tetragonal Al2CuIr in #123
functional: PET-OMAD-S (machine-learned potential)
lowest optical phonon at the zone centre (negative if imaginary): 122.4 cm⁻¹
mean linear thermal expansion coefficient at 300 K: 12.81 10⁻⁶/K
mean Grüneisen parameter at 300 K: 2.269
heat capacity at constant pressure at 300 K: 92.76 J/(mol K)
entropy at 298.15 K: 116.76 J/(mol K)

orthorhombic La3Si2Zn3 in #63
functional: r²SCAN
energy above hull: 41 meV/atom
cohesive energy: 3.79 eV/atom
states at Fermi level: 0.52 per eV per atom
unenhanced Sommerfeld coefficient: 9.92 mJ/(mol K²)
density: 5.78 g/cm³

trigonal CNbTi in #164, P-3m1 ordering, 12% unlike pairs
functional: PBEsol+DMFT
electronic heat capacity coefficient γ: 4.905 mJ/(mol K²)

tetragonal C4Ta3Zr in #139, element: Ta
functional: a learned potential, harmonic, on a structure that the potential relaxed and DFT didn't
ratio of the lowest phonon gap's upper edge to its lower (1 if there is no gap) by a learned potential: 1.31
zero-point energy by a learned potential: 71.4 meV per atom
vibrational entropy at 298 K by a learned potential: 155.2 J/(mol K)
mean frequency of Ta's vibrations by a learned potential: 142 cm⁻¹
root-mean-square displacement of Ta along one axis at 298 K by a learned potential: 0.050 Å

trigonal MoS3SeTi in #156
functional: PBEsol+DMFT
electronic heat capacity coefficient γ: 3.600 mJ/(mol K²)

trigonal Be8NbW3 in #156
functional: r²SCAN
energy above hull: 6 meV/atom
cohesive energy: 5.35 eV/atom
states at Fermi level: 0.27 per eV per atom
unenhanced Sommerfeld coefficient: 7.6 mJ/(mol K²)
density: 9.28 g/cm³
formation energy with spin-orbit coupling: -0.287 eV/atom

monoclinic Ag2Ba2Ca3 in #12
functional: r²SCAN
energy above hull: 31 meV/atom
cohesive energy: 2.46 eV/atom
states at Fermi level: 0.74 per eV per atom
unenhanced Sommerfeld coefficient: 12.25 mJ/(mol K²)
density: 3.73 g/cm³

amorphous W70N30
functional: r²SCAN
remark: a learned potential made the glass
vibrational entropy at 300 K: 3.49 k_B per atom
zero-point energy: 48.0 meV/atom

monoclinic RuTa5 in #12
functional: PBEsol+DMFT
electronic heat capacity coefficient γ: 10.056 mJ/(mol K²)

Sc4CuC2S in P-6m2
functional: r²SCAN
energy above hull: 95 meV/atom
cohesive energy: 5.71 eV/atom
states at Fermi level: 0.41 per eV per atom
unenhanced Sommerfeld coefficient: 7.68 mJ/(mol K²)
density: 3.99 g/cm³

Ba3Pt2Ga2 in Immm
functional: r²SCAN
energy above hull: 70 meV/atom
cohesive energy: 4.05 eV/atom
states at Fermi level: 0.58 per eV per atom
unenhanced Sommerfeld coefficient: 9.59 mJ/(mol K²)
density: 7.59 g/cm³
formation energy with spin-orbit coupling: -0.721 eV/atom

tetragonal Co5MgZr4 in #123
functional: PBEsol+DMFT
electronic heat capacity coefficient γ: 40.71 mJ/(mol K²)